DFT results

crystal & symmetry & method & result \\
\hline
monoclinic TlNi15CrSi7O32 & #8 & r²SCAN+U & unit cell volume 1082 Å³; number of formula units Z 2 \\
YCu3Ge2 & P-3m1 & r²SCAN & volume of the unit cell 95.58 Å³; number of formula units Z 1 \\
monoclinic TiTa2SnS8 & #10 & r²SCAN+D3(BJ) & cell volume (Z = 1) 247.5 Å³ \\
rhombohedral CdZnSe2 & #160 & r²SCAN & unit cell volume (hexagonal axes) 308.3 Å³; number of formula units Z 3 \\